Computed values

| Formula | Space group | Method | Remark | Result |
|---|---|---|---|---|
| TiO(SO3) | P2_1/c | r²SCAN+U+rVV10 | - | total magnetic moment 0.00 μB/formula unit |
| CeCoCl6 | P-1 | r²SCAN+U+rVV10 | - | magnetic moment per formula unit 0.00 μB |
| Co3CuGa4 intermetallic | Im-3m | r²SCAN+D3 | - | total magnetic moment per formula unit 2.25 μB |
| MnNi6Cd | P4/mmm | r²SCAN | another spin order may be lower | magnetic moment per formula unit 6.67 μB |
| ThMn2Ga2 | I4/mmm | r²SCAN | - | total spin moment 0.00 μB per formula unit |
| TaVGe (tantalum vanadium germanide) | P4/nmm | r²SCAN | - | total magnetic moment per formula unit 0.00 μB |
| Pt15ZnSi8 (platinum zinc silicide) | I-4m2 | r²SCAN | - | total magnetic moment per formula unit 0.00 μB |
| CdV2O4 | Fd-3m | r²SCAN | - | total spin moment 0.00 μB/formula unit |
| TiMn2Se6 | P-3m1 | HSE12 | - | net moment per formula unit 6.00 μB |
| MgNiFe4O8 (magnesium nickel iron oxide) | R3m | r²SCAN | - | net moment per formula unit 22.00 μB |
| YZrAsSe | R3m | r²SCAN | - | total spin moment 0.00 μB/formula unit |
| Ba12Au6Zn intermetallic | Im-3 | r²SCAN | - | net moment m per formula unit 2.16 μB |
| tetragonal silver tetraiodomercurate | - | PBE | - | net moment 0.00 μB/formula unit |
| NaHfS2 (sodium hafnium sulfide) | P6_3/mmc | rev-vdW-DF2 | the magnetic order is undecided | magnetic moment 0.13 μB/formula unit |
| FeVS3 (iron vanadium sulfide) | R3c | r²SCAN | - | net moment per formula unit 0.00 μB |
| Y2Zn2O5 (yttrium zinc oxide) | Fdd2 | r²SCAN | - | net moment m per formula unit 0.00 μB |